Calculations on C on O's site next to Cl on O's site in monoclinic ZrO2 (P21/c) with HSE06 (remark: a level of C_O–Cl_O may be missing) yield a metastable (5+/6+) transition level above the valence band of 2.10 eV, a metastable (5+/6+) transition level below the conduction band of 3.10 eV, a metastable (4+/5+) transition level above the valence band of 2.45 eV, a metastable (4+/5+) transition level below the conduction band of 2.76 eV, a metastable (2+/3+) triple donor level above the valence band of 2.90 eV and a metastable (2+/3+) triple donor level below the conduction band of 2.31 eV.
With HSE06, we obtain for a Ga–Ga defect pair (Ga_Al–Ga_Al) in θ-alumina (C2/m) (remark: some electrons of Ga_Al–Ga_Al(-2) may be the host's own; the host may rearrange around Ga_Al–Ga_Al(-2)) a metastable (2−/1−) double acceptor level above the valence band of 6.46 eV and a metastable (2−/1−) double acceptor level below the conduction band of 0.11 eV.
With HSE06, we obtain for a Sc–F defect pair (Sc_Hf–F_O) in o-hafnium oxide (Pca21) a metastable (1−/0) acceptor level above the valence band of 5.80 eV, a metastable (1−/0) acceptor level below the conduction band of 0.29 eV, a metastable (2−/1−) double acceptor level above the valence band of 5.49 eV and a metastable (2−/1−) double acceptor level below the conduction band of 0.59 eV.
With r²SCAN, we obtain for Sc on Hf's site next to Sc on Hf's site in HfZrO4 (Pc) (an ordered alloy) a metastable (1−/0) acceptor level above the valence band of 0.61 eV and a metastable (2−/1−) double acceptor level above the valence band of 0.36 eV.